First-principles data

With DFT (PBE), we obtain for NiAs-type SnIr (P6$_{3}$/mmc) a total spin moment of 0.00 μB/formula unit.
With DFT (r2SCAN), we obtain for GaFrSi$_{2}$O$_{6}$ (C222$_{1}$) a total spin moment of 0.00 μB/formula unit.
With DFT (r2SCAN), we obtain for Al$_{2}$CuPN$_{4}$ (I-4) a total spin moment of 0.00 μB/formula unit.
With DFT (r2SCAN), we obtain for TaCa$_{2}$N$_{3}$ (C2/c) a total spin moment of 0.00 μB/formula unit.